Ag4BaTe3 in P4/mmm, No. 123 | r2SCAN with spin–orbit coupling | valence-band spin splitting 0.00 meV | coefficient α of the SOC-induced valence-band spin splitting 0.00 eV Å | CB spin splitting 0.00 meV | spin-splitting coefficient α for conduction electrons 0.00 eV Å